First-principles data

Q: What does r²SCAN give for W$_{50}$Mo$_{31}$Si$_{19}$ amorphous alloy (remark: a learned potential made the glass; this method failed its lab check)?
A: The κ$_e$ + κ$_L$ at 600 K is 10.2 W/m-K.

Task: estimate the r²SCAN result for W$_{62}$Ta$_{27}$Ni$_{11}$ amorphous alloy (remark: a learned potential made the glass; some cells are partly ordered; this method failed its lab check).
Answer: κ$_e$ + κ$_L$ at 100 K 2.24 W/m-K, κ$_e$ + κ$_L$ at 150 K 3.18 W/m-K, κ$_e$ + κ$_L$ at 200 K 4.08 W/m-K, κ$_e$ + κ$_L$ at 250 K 4.96 W/m-K, κ$_e$ + κ$_L$ at 400 K 7.60 W/m-K and κ$_e$ + κ$_L$ at 500 K 9.37 W/m-K

Q: What does r²SCAN give for Mo$_{49}$Si$_{29}$Al$_{22}$ amorphous alloy (remark: a learned potential made the glass; this method failed its lab check)?
A: The κ$_e$ + κ$_L$ at 100 K is 1.60 W/m-K, the κ$_e$ + κ$_L$ at 150 K is 2.26 W/m-K, the κ$_e$ + κ$_L$ at 200 K is 2.87 W/m-K, the κ$_e$ + κ$_L$ at 250 K is 3.47 W/m-K, the κ$_e$ + κ$_L$ at 400 K is 5.24 W/m-K and the κ$_e$ + κ$_L$ at 500 K is 6.44 W/m-K.